Simulation summary

UAuRbTe3 [Cmcm, #63] by r2SCAN+rVV10 → Au–Te nearest-neighbor distance 2.73 Å, U–Te nearest-neighbor distance 3.06 Å, Rb–Te nearest-neighbor distance 3.66 Å
Bi3CeK3Se8 [R-3m, #166] by r2SCAN+rVV10 → Ce–Se nearest-neighbor distance 2.87 Å, Bi–Se nearest-neighbor distance 2.94 Å, K–Se nearest-neighbor distance 3.28 Å
AgOs(PO4)2 [C2/m] by DFT (r2SCAN) → P–O nearest-neighbor distance 1.48 Å, Os–O nearest-neighbor distance 1.93 Å, Ag–O nearest-neighbor distance 2.17 Å
C2H12N2O16S3U2 [P1] by r2SCAN+rVV10 → N–H nearest-neighbor distance 1.02 Å, H–C nearest-neighbor distance 1.08 Å, S–O nearest-neighbor distance 1.45 Å, U–O nearest-neighbor distance 1.76 Å
Rh3RuFe [P21/m, #11] by DFT (r2SCAN) → nearest-neighbour spacing d(Ru–Ru) 2.61 Å, Fe–Ru nearest-neighbor distance 2.62 Å, Fe–Rh nearest-neighbor distance 2.64 Å, nearest-neighbour spacing d(Rh–Rh) 2.64 Å, Ru–Rh nearest-neighbor distance 2.64 Å
GaCuNiTi [F-43m, #216] by DFT (r2SCAN) → Ni–Ga nearest-neighbor distance 2.55 Å, Ti–Cu nearest-neighbor distance 2.55 Å, Ti–Ni nearest-neighbor distance 2.55 Å
Tl3Al2F9 [R-3c] by DFT (r2SCAN) → Al–F nearest-neighbor distance 1.74 Å, Tl–F nearest-neighbor distance 2.89 Å
Al3Co8Cr4Ge [R-3m, #166] by DFT (r2SCAN) → Cr–Co nearest-neighbor distance 2.43 Å, Co–Ge nearest-neighbor distance 2.44 Å, Co–Al nearest-neighbor distance 2.45 Å
ThCs2F6 [Immm, #71] by DFT (r2SCAN) → Th–F nearest-neighbor distance 2.27 Å, Cs–F nearest-neighbor distance 2.98 Å
LiNaNH [Pnma, #62] by DFT (r2SCAN) → N–H nearest-neighbor distance 1.02 Å, Li–N nearest-neighbor distance 1.96 Å, Na–N nearest-neighbor distance 2.40 Å
IrBiCl6 [C2, #5] by r2SCAN+rVV10 → Ir–Cl nearest-neighbor distance 2.36 Å, Bi–Cl nearest-neighbor distance 2.71 Å
CuSr2PoO6 [I4/m, #87] by DFT (r2SCAN) → Cu–O nearest-neighbor distance 1.96 Å, Po–O nearest-neighbor distance 2.04 Å, Sr–O nearest-neighbor distance 2.63 Å
V2ZrF8 [C2/m, #12] by r2SCAN+U → Zr–F nearest-neighbor distance 2.01 Å, V–F nearest-neighbor distance 2.06 Å
CuCo4Zr [F-43m, #216] by DFT (r2SCAN) → nearest-neighbour spacing d(Co–Co) 2.38 Å, Co–Cu nearest-neighbor distance 2.79 Å, Zr–Co nearest-neighbor distance 2.79 Å
CaIrSn [Pnma] by DFT (r2SCAN) → Ir–Sn nearest-neighbor distance 2.68 Å, Ca–Ir nearest-neighbor distance 3.02 Å
Y2Mg3Au9 [C222] by DFT (r2SCAN) → Mg–Au nearest-neighbor distance 2.72 Å, nearest-neighbour spacing d(Mg–Mg) 2.72 Å, nearest-neighbour spacing d(Au–Au) 2.80 Å, Y–Au nearest-neighbor distance 2.98 Å